{"compound": "As1 Be2 P3 Si2", "space_group": "C2", "method": "GGA-PBEsol", "cell volume V (16 atoms) [Å³]": 272.7}
{"compound": "rutile-type BeF2", "space_group": "P42/mnm", "method": "PET-OMat-S (machine-learned potential)", "cell volume V (6 atoms) [Å³]": 47.57, "volume per atom [Å³]": 7.929}
{"compound": "Al1 Cu2 In1 O4", "space_group": "P-3m1", "method": "LDA+U", "unit cell volume [Å³]": 91.99, "number of formula units Z": 1, "volume per atom [Å³]": 11.50}
{"compound": "C2 Nb1 Ti1", "space_group": "R3m", "method": "PET-OMat-S (machine-learned potential)", "cell volume V (hexagonal axes, 12 atoms) [Å³]": 133.0}
{"compound": "C1 V3", "space_group": "Cmcm", "method": "r2SCAN meta-GGA", "conventional cell volume (16 atoms) [Å³]": 171.6, "volume per atom [Å³]": 10.72}
{"compound": "tetradymite (Bi14Te13S8)", "space_group": "R-3", "method": "r2SCAN+rVV10", "conventional cell volume (hexagonal axes) [Å³]": 3337, "number of atoms in the cell": 105}
{"compound": "Ra2Cu2CmNbO8", "space_group": "P4/mmm", "method": "r2SCAN+U", "volume of the conventional unit cell (14 atoms) [Å³]": 194.6}
{"compound": "NiAs-type IrSn", "method": "r2SCAN meta-GGA", "volume of the unit cell (4 atoms) [Å³]": 77.93}
{"compound": "Mo5B2As", "space_group": "I4/mcm", "method": "r2SCAN meta-GGA", "conventional cell volume [Å³]": 410.2, "number of formula units Z": 4}
{"compound": "Ba5 Cd1 Ga5", "space_group": "P-6m2", "method": "N12", "cell volume [Å³]": 337.5, "number of atoms in the cell": 11}
{"compound": "Cd2 Hg1 S1 Se2 Te1 Zn1", "space_group": "Pm", "method": "GGA-PBEsol", "unit cell volume [Å³]": 217.1, "number of formula units Z": 1}
{"compound": "Al2 Co1 Fe1 Mn2 Rh2", "space_group": "P-4m2", "method": "GGA-PBEsol", "cell volume V (8 atoms) [Å³]": 97.90}
{"compound": "Ba2 Sn1 Te3", "space_group": "P-3m1", "method": "r2SCAN meta-GGA", "cell volume V (6 atoms) [Å³]": 241.3}
{"compound": "Mn1 Ni4 Pd2 Pt1", "space_group": "P4/mmm", "method": "r2SCAN meta-GGA", "cell volume V (Z = 1) [Å³]": 102.6}
{"compound": "La2 O1 Se2", "space_group": "Cmc21", "method": "GGA-PBEsol", "cell volume V (20 atoms) [Å³]": 485.3, "volume per atom [Å³]": 24.27}
{"compound": "AgZnGeTe3", "space_group": "P21/c", "method": "r2SCAN meta-GGA", "cell volume V (Z = 4) [Å³]": 756.2}
{"compound": "Al1 As1 Ga2 P2", "space_group": "P3m1", "method": "GFN1-xTB (tight binding)", "volume of the conventional unit cell [Å³]": 134.8, "number of atoms in the cell": 6, "volume per atom [Å³]": 22.46}
{"compound": "Nb3Ni2", "space_group": "P63/mmc", "method": "r2SCAN meta-GGA", "volume of the unit cell [Å³]": 164.6, "number of formula units Z": 2}
{"compound": "Br4 I1 Si2", "space_group": "P-1", "method": "r2SCAN+D4", "volume of the unit cell (Z = 2) [Å³]": 506.5}
{"compound": "Ag1 In1 K2 Sb2", "space_group": "Ibam", "method": "r2SCAN+rVV10", "volume of the conventional unit cell [Å³]": 743.0, "number of formula units Z": 4}
{"compound": "B1 Ce1 Rh3", "space_group": "Pm-3m", "method": "r2SCAN meta-GGA", "unit cell volume (Z = 1) [Å³]": 74.50}
{"compound": "Ga3 In1 S4", "space_group": "P63/mmc", "method": "r2SCAN+rVV10", "unit cell volume [Å³]": 733.1, "number of atoms in the cell": 32}
{"compound": "Cd1 Eu6 In1", "space_group": "P-6m2", "method": "GGA-PBEsol", "volume of the unit cell [Å³]": 248.9, "number of formula units Z": 1}
{"compound": "Au1 N1 V3", "space_group": "Imma", "method": "r2SCAN meta-GGA", "unit cell volume [Å³]": 252.2, "number of formula units Z": 4, "volume per atom [Å³]": 12.61}